Simulation summary

## TaNbC2 in Pmmn
PBEsol+DMFT results
electronic heat capacity coefficient γ: 2.980 mJ/(mol K²)

## scandium titanium phosphide (ScTiP2) in #141
PBEsol+DMFT results
electronic heat capacity coefficient γ: 5.548 mJ/(mol K²)

## Cu2ZnInSe4 in I-42m
r2SCAN meta-GGA results
energy above hull: 17 meV/atom
cohesive energy: 3.25 eV/atom
states at Fermi level: 0.53 per eV per atom
unenhanced Sommerfeld coefficient: 10.08 mJ/(mol K²)
density: 5.63 g/cm³

## amorphous As0.24Sb0.07Se0.69
r2SCAN+rVV10 results
remark: a learned potential made the glass
vibrational entropy at 300 K: 5.21 k_B per atom
zero-point energy: 24.7 meV/atom

## intermetallic La3Ni3Zn in #63
r2SCAN meta-GGA results
energy above hull: 0.0 meV/atom
cohesive energy: 4.19 eV/atom
states at Fermi level: 0.74 per eV per atom
unenhanced Sommerfeld coefficient: 12.25 mJ/(mol K²)
density: 7.43 g/cm³

## Ag5Zn3 in Cmmm
r2SCAN meta-GGA results
energy above hull: 21 meV/atom
cohesive energy: 2.37 eV/atom
states at Fermi level: 0.26 per eV per atom
unenhanced Sommerfeld coefficient: 4.80 mJ/(mol K²)
density: 9.53 g/cm³

## Ba3Rh in Cmcm
r2SCAN+rVV10 results
energy above hull: 42 meV/atom
cohesive energy: 3.27 eV/atom
states at Fermi level: 0.74 per eV per atom
unenhanced Sommerfeld coefficient: 6.96 mJ/(mol K²)
density: 5.09 g/cm³

## intermetallic CrPt8Zn2 in #12
r2SCAN meta-GGA results
energy above hull: 51 meV/atom
cohesive energy: 5.05 eV/atom
states at Fermi level: 0.79 per eV per atom
unenhanced Sommerfeld coefficient: 20.6 mJ/(mol K²)
density: 17.75 g/cm³
formation energy with spin-orbit coupling: -0.316 eV/atom

## nickel antimonide (Ni3Sb) in #221, (111) surface, thickness t = 8.5 Å
PBEsol+DMFT results
electronic heat capacity coefficient γ: 10.700 mJ/(mol K²)

## Ca5ScAu6 in Cmmm
r2SCAN meta-GGA results
energy above hull: 43 meV/atom
cohesive energy: 3.73 eV/atom
states at Fermi level: 0.66 per eV per atom
unenhanced Sommerfeld coefficient: 18.6 mJ/(mol K²)
density: 8.71 g/cm³
formation energy with spin-orbit coupling: -0.827 eV/atom

## Ca2Zn5Ga in Cmcm
r2SCAN meta-GGA results
energy above hull: 34 meV/atom
cohesive energy: 2.12 eV/atom
states at Fermi level: 0.48 per eV per atom
unenhanced Sommerfeld coefficient: 9.12 mJ/(mol K²)
density: 5.09 g/cm³

## intermetallic NbMo8 in #139
r2SCAN meta-GGA results
energy above hull: 2 meV/atom
cohesive energy: 5.76 eV/atom
states at Fermi level: 0.45 per eV per atom
unenhanced Sommerfeld coefficient: 9.45 mJ/(mol K²)
density: 9.99 g/cm³

## Cs2Pt3Se4 in Fmmm
r2SCAN+rVV10 results
isochoric heat capacity (50 K): 105.3 J/(mol K)
isochoric heat capacity (100 K): 168.3 J/(mol K)
isochoric heat capacity (200 K): 207.0 J/(mol K)
isochoric heat capacity (298 K): 216.0 J/(mol K)
isochoric heat capacity (600 K): 222.3 J/(mol K)
isochoric heat capacity (1000 K): 224.1 J/(mol K)

## intermetallic Ru2NiAl3 in #123, -1.6% strain applied along the [001] axis
PBEsol+DMFT results
electronic heat capacity coefficient γ: 8.208 mJ/(mol K²)

## dysprosium nickel gallium selenide (Dy3NiGaSe7) in #173
r2SCAN meta-GGA results
vibrational entropy (50 K): 65 J/(mol K)
vibrational entropy (100 K): 182 J/(mol K)
vibrational entropy (200 K): 355 J/(mol K)
vibrational entropy (298 K): 468 J/(mol K)
vibrational entropy (600 K): 673 J/(mol K)
vibrational entropy (1000 K): 824 J/(mol K)

## Ti5Ga2C3 in R-3m
r2SCAN meta-GGA results
energy above hull: 0.0 meV/atom
cohesive energy: 6.09 eV/atom
states at Fermi level: 0.29 per eV per atom
unenhanced Sommerfeld coefficient: 6.9 mJ/(mol K²)
density: 5.32 g/cm³

## intermetallic ZrCu4Zn4 in #139
r2SCAN meta-GGA results
energy above hull: 120 meV/atom
cohesive energy: 3.09 eV/atom
states at Fermi level: 0.37 per eV per atom
unenhanced Sommerfeld coefficient: 7.83 mJ/(mol K²)
density: 8.04 g/cm³

## lithium uranium fluoride (Li3UF6) in #63
harmonic phonons (r2SCAN+U, with PBEsol+U's Born charges) results
ratio of the lowest phonon gap's upper edge to its lower (1 if there is no gap) by r2SCAN+U: 1
zero-point energy by r2SCAN+U: 53.5 meV per atom
vibrational entropy at 298 K by r2SCAN+U: 228 J/(mol K)
harmonic heat capacity at 298 K by r2SCAN+U: 209 J/(mol K)

## Dy(SeO3)Cl in #62
r2SCAN meta-GGA results
vibrational entropy (50 K): 19.8 J/(mol K)
vibrational entropy (100 K): 55.8 J/(mol K)
vibrational entropy (200 K): 115.8 J/(mol K)
vibrational entropy (298 K): 160.8 J/(mol K)
vibrational entropy (600 K): 252.6 J/(mol K)
vibrational entropy (1000 K): 325.8 J/(mol K)

## YCr2Si2 in I4/mmm, -1% biaxial strain in the (001) plane
PBEsol+DMFT results
electronic heat capacity coefficient γ: 42.475 mJ/(mol K²)

## CeEuTe6 in Amm2
r2SCAN+rVV10 results
energy above hull: 13 meV/atom
cohesive energy: 3.80 eV/atom
states at Fermi level: 0.77 per eV per atom
unenhanced Sommerfeld coefficient: 14.56 mJ/(mol K²)
density: 7.02 g/cm³
formation energy with spin-orbit coupling: -1.080 eV/atom

## strontium thulium oxide (SrTm2O4) in #62
harmonic phonons in HSE06 (as a correction to r2SCAN's) results
vibrational entropy at 298 K by HSE06: 167.3 J/(mol K)
harmonic heat capacity at 298 K by HSE06: 145.6 J/(mol K)
ratio of the lowest phonon gap's upper edge to its lower (1 if there is no gap) by HSE06: 1.04
highest phonon at Γ without the LO shift by HSE06: 628 cm⁻¹
most imaginary phonon (negative, or 0 if there is none) by HSE06: 0 cm⁻¹
lowest optical phonon at Γ (negative if imaginary) by HSE06: 57 cm⁻¹

## calcium palladium silver arsenide (Ca2Pd4AgAs3) in #115
r2SCAN meta-GGA results
energy above hull: 81 meV/atom
cohesive energy: 3.91 eV/atom
states at Fermi level: 0.51 per eV per atom
unenhanced Sommerfeld coefficient: 11.9 mJ/(mol K²)
density: 7.26 g/cm³

## intermetallic WRh5 in #65
r2SCAN meta-GGA results
energy above hull: 0.0 meV/atom
cohesive energy: 6.06 eV/atom
states at Fermi level: 0.71 per eV per atom
unenhanced Sommerfeld coefficient: 10.02 mJ/(mol K²)
density: 13.8 g/cm³
formation energy with spin-orbit coupling: -0.196 eV/atom